## Y₂Rh₂In (C2/c)
DFT (r2SCAN) results
reflectivity at 450 nm: 51 %
reflectivity at 550 nm: 50 %
reflectivity at 633 nm: 51 %
reflectivity at 650 nm: 53 %

## Y₄Ag₃ (I4/mmm)
DFT (r2SCAN) results
reflectivity at 450 nm: 52 %
reflectivity at 550 nm: 48 %
reflectivity at 633 nm: 47 %
reflectivity at 650 nm: 47 %

## ScCo₂NiC (P4/mmm)
DFT (r2SCAN) results
reflectivity at 450 nm: 44 %
reflectivity at 550 nm: 45 %
reflectivity at 633 nm: 44 %
reflectivity at 650 nm: 44 %

## Mg3Pd3AgZn2 (P-62m)
DFT (r2SCAN) results
reflectivity at 450 nm: 58 %
reflectivity at 550 nm: 67 %
reflectivity at 633 nm: 70 %
reflectivity at 650 nm: 70 %